trigonal BaMgSbBr (P-3m1) by r²SCAN+rVV10 → conventional cell volume (8 atoms) 283.6 Å³
rhombohedral BaPbSn2O6 (R3) by r²SCAN+rVV10 → conventional cell volume (hexagonal axes, Z = 3) 412.8 Å³, volume per atom 13.76 Å³
cubic VRh3 (Pm-3m) by PBEsol → conventional cell volume 52.95 Å³, number of atoms in the cell 4, volume per atom 13.24 Å³
tetragonal LiAlVF6 (P42nm) by r²SCAN+U → conventional cell volume 190.4 Å³, number of formula units Z 2
tetragonal Na8TbPaMo8O32 (I-4) by r²SCAN → conventional cell volume (100 atoms) 1492 Å³
triclinic HgZnAsO4 (P-1) by r²SCAN+rVV10 → conventional cell volume 210.7 Å³, number of formula units Z 2
rhombohedral MnTiO3 (R3c) by PBEsol → conventional cell volume (hexagonal axes, 30 atoms) 310.8 Å³, volume per atom 10.36 Å³
tetragonal AcNiSi3 (I4mm) by r²SCAN → conventional cell volume (Z = 2) 179.6 Å³, volume per atom 17.96 Å³